compound & space group & system & functional & result \\
\hline
orthorhombic ordered Mg0.6Zn0.4O(001) surface & Immm, orthorhombic & t_film = 7.5 Å & PBE0@PBE & surface electron affinity 2.52 eV \\
SrSbSe2F & - & sheet & vdW-DF-C09 & electron affinity 4.93 eV \\